First-principles data

At the harmonic phonons in HSE06 (as a correction to r²SCAN's) level, H2 K3 Np1 O6 (Pccn, orthorhombic) shows a lowest ω_opt(Γ) from HSE06 (< 0 if imaginary) of 40 cm^-1, a HSE06 mean phonon frequency ⟨ω⟩ of 508 cm^-1, a phonon ω_max (HSE06) of 3748 cm^-1, a HSE06 zero-point energy of 94.5 meV atom⁻¹, a 1D u_rms (Np, 0 K, HSE06) of 0.0316 Å and a mean vibration frequency ⟨ω⟩ of neptunium atoms at the HSE06 level of 167 cm^-1.